We ran r2SCAN on tetragonal Zr₂NbAl₂ [P4/mbm, #127] (remark: metallic, and in good metals electrons carry most of the heat) and found that its B/G ratio is 1.59, its vl is 6.18 km s⁻¹, its transverse elastic wave velocity vt is 3.61 km s⁻¹, its vm is 4.01 km s⁻¹, its Debye temp. is 443 K and its glass limit of κ_lat is 1.0 W/mK. When orthorhombic Bi₂GeS₄ [Pnma, #62] is calculated with r2SCAN+rVV10, the B/G ratio is 1.54, the vl is 2.84 km s⁻¹, the transverse elastic wave velocity vt is 1.68 km s⁻¹, the vm is 1.86 km s⁻¹, the Debye temp. is 190 K and the glass limit of κ_lat is 0.41 W/mK. We ran r2SCAN+rVV10 on trigonal CaSb₄Te₇ [P3̄m1, #164] and found that its B/G ratio is 1.57, its vl is 3.14 km s⁻¹, its transverse elastic wave velocity vt is 1.84 km s⁻¹, its vm is 2.04 km s⁻¹, its Debye temp. is 190 K and its glass limit of κ_lat is 0.37 W/mK. We ran r2SCAN on rhombohedral Ba₆Lu₂W₃O₁₈ [R3̄m, #166] and found that its B/G ratio is 1.92, its vl is 5.13 km s⁻¹, its transverse elastic wave velocity vt is 2.84 km s⁻¹, its vm is 3.16 km s⁻¹, its Debye temp. is 386 K and its glass limit of κ_lat is 1.0 W/mK. When tetragonal Ti₃Cu₄ [I4/mmm, #139] is calculated with r2SCAN (remark: metallic, and in good metals electrons carry most of the heat), the B/G ratio is 2.18, the vl is 5.91 km s⁻¹, the transverse elastic wave velocity vt is 3.15 km s⁻¹, the vm is 3.52 km s⁻¹, the Debye temp. is 438 K and the glass limit of κ_lat is 1.2 W/mK. We ran r2SCAN+U on triclinic Cu₃Co₃Te₂O₁₆ [P1, #1] and found that its B/G ratio is 1.78, its vl is 6.22 km s⁻¹, its transverse elastic wave velocity vt is 3.53 km s⁻¹, its vm is 3.92 km s⁻¹, its Debye temp. is 533 K and its glass limit of κ_lat is 1.5 W/mK. When CaNi(SO4)2 [C2/m] is calculated with r2SCAN+U, the B/G ratio is 1.66, the vl is 6.15 km s⁻¹, the transverse elastic wave velocity vt is 3.56 km s⁻¹, the vm is 3.95 km s⁻¹, the Debye temp. is 512 K and the glass limit of κ_lat is 1.4 W/mK.